Computed values

Within r²SCAN+rVV10, hexagonal TaSi2 (0001) with a tetragonal NbAs (001) overlayer is found to have a closest atomic contact across the interface of 2.58 angstrom.

Within r²SCAN+rVV10, cubic AlAs (110) with a rhombohedral Sb (01-15) overlayer is found to have a closest atomic contact across the interface of 2.77 angstrom and an interfacial dipole of -0.619 eV.

cubic Sc2O3 (110) with a hexagonal PdTe (10-10) overlayer was studied in r²SCAN+rVV10, where its closest atomic contact across the interface equals 2.03 angstrom and its interfacial dipole equals 0.87 eV.

Within r²SCAN+rVV10, C2/m CuAl(001) on Pm-3m SrZrO3(110) is found to have a closest atomic contact across the interface of 1.80 angstrom and an interfacial dipole of 1.15 eV.

orthorhombic ZnSb (100) with a tetragonal NbAs (001) overlayer was studied in r²SCAN+rVV10, where its closest atomic contact across the interface equals 2.69 angstrom.

tetragonal GeO2 (100) with a tetragonal Ti5Te4 (110) overlayer was studied in r²SCAN+rVV10, where its closest atomic contact across the interface equals 1.99 angstrom and its interfacial dipole equals -2.08 eV.

Within r²SCAN+rVV10, cubic MgSe2 (100) with a hexagonal TaB2 (10-12) overlayer is found to have a closest atomic contact across the interface of 2.56 angstrom and an interfacial dipole of -0.27 eV.

Within r²SCAN+rVV10, tetragonal BaTe3 (001) with a cubic LaRu2 (100) overlayer is found to have a closest atomic contact across the interface of 2.62 angstrom and an interfacial dipole of -1.41 eV.

Within r²SCAN+rVV10, Fm-3m LaSe(100) on F-43m InP(110) is found to have a closest atomic contact across the interface of 2.93 angstrom and an interfacial dipole of -2.08 eV.

Within r²SCAN+rVV10, P4/mmm MnIr(112) on Pnma GdGaO3(100) is found to have a closest atomic contact across the interface of 1.84 angstrom and an interfacial dipole of -0.344 eV.

P3121 BeF2(10-11) on F-43m CdTe(110) was studied in r²SCAN+rVV10, where its closest atomic contact across the interface equals 2.25 angstrom.

Within r²SCAN+rVV10, tetragonal NbAs (001) with a cubic TmIn3 (100) overlayer is found to have a closest atomic contact across the interface of 2.92 angstrom.

orthorhombic ZnSb (100) with a tetragonal NbPd3 (001) overlayer was studied in r²SCAN+rVV10, where its closest atomic contact across the interface equals 2.60 angstrom and its interfacial dipole equals 0.124 eV.

P-3m1 NiTe2(0001) on Pnnm FeSe2(001) was studied in r²SCAN+rVV10, where its closest atomic contact across the interface equals 2.61 angstrom and its interfacial dipole equals -0.148 eV.

Within r²SCAN+rVV10, monoclinic Ga2O3 (100) with a cubic Cu3TaTe4 (100) overlayer is found to have a closest atomic contact across the interface of 1.95 angstrom.

tetragonal SrAu2O4 (101) with a cubic RuAl (100) overlayer was studied in r²SCAN+rVV10, where its closest atomic contact across the interface equals 1.72 angstrom and its interfacial dipole equals -1.17 eV.

monoclinic CaTiSiO5 (100) with a hexagonal C (0001) overlayer was studied in r²SCAN+rVV10, where its closest atomic contact across the interface equals 2.88 angstrom and its interfacial dipole equals -0.232 eV.

Within r²SCAN+rVV10, cubic BN (110) with a TiSi2 (021) [Cmcm] overlayer is found to have a closest atomic contact across the interface of 1.78 angstrom and an interfacial dipole of -0.07 eV.

Within r²SCAN+rVV10, cubic BaF2 (111) with a cubic TiC (100) overlayer is found to have a closest atomic contact across the interface of 2.02 angstrom and an interfacial dipole of 1.65 eV.

cubic PbS (100) with a hexagonal YB2 (11-20) overlayer was studied in r²SCAN+rVV10, where its closest atomic contact across the interface equals 1.93 angstrom.

orthorhombic PrScO3 (101) with an orthorhombic CrB4 (101) overlayer was studied in r²SCAN+rVV10, where its closest atomic contact across the interface equals 1.46 angstrom and its interfacial dipole equals 2.81 eV.

Within r²SCAN+rVV10, cubic Si (111) with a trigonal CaMg2N2 (10-11) overlayer, coincidence cell 2 is found to have a closest atomic contact across the interface of 1.76 angstrom.

Within r²SCAN+rVV10, tetragonal AgAlTe2 (101) with an orthorhombic Nb2C (100) overlayer is found to have a closest atomic contact across the interface of 2.05 angstrom and an interfacial dipole of -1.29 eV.

tetragonal CdZnTe2 (001) [zincblende (100)] with an orthorhombic CuSe2 (101) overlayer was studied in r²SCAN+rVV10, where its closest atomic contact across the interface equals 2.55 angstrom and its interfacial dipole equals 0.10 eV.